Computed values

We ran r2SCAN+U on KMnF3 in Pnma and found that its field gradient Vzz (K) is -0.79 ×10²¹ V/m², its field gradient's asymmetry (K) is 0.94, its quadrupole coupling size (K) is 1.15 MHz, its highest NQR line (K) is 0.654 MHz, its field gradient Vzz (Mn) is 0.172 ×10²¹ V/m² and its field gradient's asymmetry (Mn) is 0.80.

When intermetallic BaSrCa2Ni in #123 is calculated with r2SCAN meta-GGA, the field gradient Vzz (Ni) is 1.80 ×10²¹ V/m², the field gradient's asymmetry (Ni) is 0.00, the quadrupole coupling size (Ni) is 7.03 MHz and the highest NQR line (Ni) is 3.52 MHz.

We ran r2SCAN+rVV10 on Zr2TeSe2 in Immm and found that its field gradient Vzz (Zr) is -2.20 ×10²¹ V/m², its field gradient's asymmetry (Zr) is 0.65, its quadrupole coupling size (Zr) is 9.34 MHz, its highest NQR line (Zr) is 2.62 MHz, its field gradient Vzz (Te) is -18.1 ×10²¹ V/m² and its field gradient's asymmetry (Te) is 0.17.

When the niobium chromium boride NbCrB2 in #38 is calculated with r2SCAN meta-GGA, the field gradient Vzz (Nb) is 1.02 ×10²¹ V/m², the field gradient's asymmetry (Nb) is 0.19, the quadrupole coupling size (Nb) is 7.91 MHz, the highest NQR line (Nb) is 1.31 MHz, the field gradient Vzz (Cr) is -1.90 ×10²¹ V/m² and the field gradient's asymmetry (Cr) is 0.41.

We ran r2SCAN meta-GGA on intermetallic La3Zn3Al2 in #63 and found that its field gradient Vzz (Al) is 0.65 ×10²¹ V/m², its field gradient's asymmetry (Al) is 0.70, its quadrupole coupling size (Al) is 2.30 MHz and its highest NQR line (Al) is 0.638 MHz.

We ran r2SCAN meta-GGA on intermetallic FeZn5 in #8 and found that its field gradient Vzz (Fe) is 2.02 ×10²¹ V/m² and its field gradient's asymmetry (Fe) is 0.49.

When C2H7N4NaO2 in Pnma is calculated with r2SCAN+rVV10, the field gradient Vzz (Na) is -0.47 ×10²¹ V/m², the field gradient's asymmetry (Na) is 0.56, the quadrupole coupling size (Na) is 1.18 MHz, the highest NQR line (Na) is 0.618 MHz, the field gradient Vzz (O) is -13.6 ×10²¹ V/m² and the field gradient's asymmetry (O) is 0.83.

We ran r2SCAN meta-GGA on LaAgOS in P4/nmm and found that its field gradient Vzz (Ag) is -1.30 ×10²¹ V/m², its field gradient's asymmetry (Ag) is 0.00, its field gradient Vzz (La) is 9.93 ×10²¹ V/m², its field gradient's asymmetry (La) is 0.00, its quadrupole coupling size (La) is 49.5 MHz and its highest NQR line (La) is 10.6 MHz.

When KBiO3 (potassium bismuthate) in #201 is calculated with r2SCAN meta-GGA, the field gradient Vzz (Bi) is 10.5 ×10²¹ V/m², the field gradient's asymmetry (Bi) is 0.12, the quadrupole coupling size (Bi) is 108 MHz and the highest NQR line (Bi) is 17.9 MHz.

When the cesium barium uranium chloride CsBaUCl6 in #163 is calculated with r2SCAN+U, the field gradient Vzz (Cs) is 1.18 ×10²¹ V/m², the field gradient's asymmetry (Cs) is 0.00, the quadrupole coupling size (Cs) is 0.098 MHz, the highest NQR line (Cs) is 0.021 MHz, the field gradient Vzz (Ba) is 5.22 ×10²¹ V/m² and the field gradient's asymmetry (Ba) is 0.00.

We ran r2SCAN meta-GGA on Ca2YCu4Ge4 in Immm and found that its field gradient Vzz (Cu) is -1.81 ×10²¹ V/m², its field gradient's asymmetry (Cu) is 0.75, its quadrupole coupling size (Cu) is 9.63 MHz and its highest NQR line (Cu) is 5.25 MHz.

We ran r2SCAN+rVV10 on C36H34CoN2O6 in #2 and found that its field gradient Vzz (N) is -6.99 ×10²¹ V/m², its field gradient's asymmetry (N) is 0.10, its quadrupole coupling size (N) is 3.46 MHz, its highest NQR line (N) is 2.68 MHz, its field gradient Vzz (Co) is 10.3 ×10²¹ V/m² and its field gradient's asymmetry (Co) is 0.96.

We ran r2SCAN meta-GGA on the palladium copper antimonide Pd12Cu6Sb in #148 and found that its field gradient Vzz (Cu) is 0.68 ×10²¹ V/m², its field gradient's asymmetry (Cu) is 0.78, its quadrupole coupling size (Cu) is 3.62 MHz, its highest NQR line (Cu) is 1.98 MHz, its field gradient Vzz (Sb) is 3.09 ×10²¹ V/m² and its field gradient's asymmetry (Sb) is 0.00.

We ran r2SCAN+U on the barium manganese scandium oxide Ba2MnScO6 in #225 and found that its field gradient Vzz (Ba) is 0.00 ×10²¹ V/m², its field gradient Vzz (Mn) is 0.00 ×10²¹ V/m², its field gradient Vzz (Sc) is 0.00 ×10²¹ V/m², its field gradient Vzz (O) is 4.46 ×10²¹ V/m², its field gradient's asymmetry (O) is 0.00 and its quadrupole coupling size (O) is 2.76 MHz.

When intermetallic Ba2PdPtGa6 in #166 is calculated with r2SCAN meta-GGA, the field gradient Vzz (Ba) is -10.7 ×10²¹ V/m², the field gradient's asymmetry (Ba) is 0.00, the quadrupole coupling size (Ba) is 61.0 MHz, the highest NQR line (Ba) is 30.5 MHz and the field gradient's asymmetry (Pd) is 0.00.

When the cesium strontium ytterbium arsenide Cs2SrYbAs2 in #115 is calculated with r2SCAN+rVV10, the field gradient Vzz (Cs) is -2.82 ×10²¹ V/m², the field gradient's asymmetry (Cs) is 0.03, the quadrupole coupling size (Cs) is 0.234 MHz, the highest NQR line (Cs) is 0.050 MHz, the field gradient Vzz (Sr) is 4.67 ×10²¹ V/m² and the field gradient's asymmetry (Sr) is 0.00.

When YCu2Sb2O4S2 in #139 is calculated with r2SCAN+rVV10, the field gradient Vzz (Sb) is -18.3 ×10²¹ V/m², the field gradient's asymmetry (Sb) is 0.00, the quadrupole coupling size (Sb) is 240 MHz, the highest NQR line (Sb) is 72.0 MHz, the field gradient Vzz (O) is 7.58 ×10²¹ V/m² and the field gradient's asymmetry (O) is 0.98.

We ran r2SCAN+rVV10 on TeSO4 in C2/c and found that its field gradient Vzz (Te) is -51.1 ×10²¹ V/m², its field gradient's asymmetry (Te) is 0.38, its field gradient Vzz (S) is -17.9 ×10²¹ V/m², its field gradient's asymmetry (S) is 0.70, its quadrupole coupling size (S) is 30.0 MHz and its highest NQR line (S) is 16.2 MHz.

When intermetallic Ti2V3W2 in #166 is calculated with r2SCAN meta-GGA, the field gradient Vzz (Ti) is 0.71 ×10²¹ V/m², the field gradient's asymmetry (Ti) is 0.00, the quadrupole coupling size (Ti) is 4.25 MHz, the highest NQR line (Ti) is 0.912 MHz, the field gradient Vzz (W) is -2.34 ×10²¹ V/m² and the field gradient's asymmetry (W) is 0.00.

When BaPdP2O7 in Pnma is calculated with r2SCAN meta-GGA, the field gradient Vzz (Ba) is -9.25 ×10²¹ V/m², the field gradient's asymmetry (Ba) is 0.18, the quadrupole coupling size (Ba) is 52.8 MHz and the highest NQR line (Ba) is 26.5 MHz.

We ran r2SCAN+U on Ba2MnF6 in I4/mmm and found that its field gradient Vzz (Ba) is 3.06 ×10²¹ V/m², its field gradient's asymmetry (Ba) is 0.00, its quadrupole coupling size (Ba) is 17.5 MHz, its highest NQR line (Ba) is 8.73 MHz, its field gradient Vzz (Mn) is -3.07 ×10²¹ V/m² and its field gradient's asymmetry (Mn) is 0.00.

We ran r2SCAN meta-GGA on intermetallic La3MgIn2 in #123 and found that its field gradient Vzz (Mg) is 0.85 ×10²¹ V/m², its field gradient's asymmetry (Mg) is 0.00, its quadrupole coupling size (Mg) is 4.08 MHz, its highest NQR line (Mg) is 1.22 MHz, its field gradient Vzz (In) is -5.98 ×10²¹ V/m² and its field gradient's asymmetry (In) is 0.00.

When ZrAu2Zn6 in C2/m is calculated with r2SCAN meta-GGA, the field gradient Vzz (Zr) is 7.83 ×10²¹ V/m², the field gradient's asymmetry (Zr) is 0.26, the quadrupole coupling size (Zr) is 33.3 MHz and the highest NQR line (Zr) is 9.87 MHz.

We ran r2SCAN+rVV10 on CsK2GaBi2 in Ibam and found that its field gradient Vzz (Cs) is -13.8 ×10²¹ V/m², its field gradient's asymmetry (Cs) is 0.02, its quadrupole coupling size (Cs) is 1.14 MHz, its highest NQR line (Cs) is 0.245 MHz, its field gradient Vzz (K) is -2.26 ×10²¹ V/m² and its field gradient's asymmetry (K) is 0.16.